formula, space group, theory, result
Fe4Nd2Ba2O11, Cmmm, r²SCAN+U, field gradient Vzz (Ba) 7.45 ×10²¹ V/m²; field gradient's asymmetry (Ba) 0.83; quadrupole coupling size (Ba) 42.5 MHz; highest NQR line (Ba) 23.6 MHz
Tl3SbCl6, P21/c, r²SCAN+rVV10, field gradient Vzz (Sb) -1.14 ×10²¹ V/m²; field gradient's asymmetry (Sb) 0.19; quadrupole coupling size (Sb) 14.9 MHz; highest NQR line (Sb) 4.44 MHz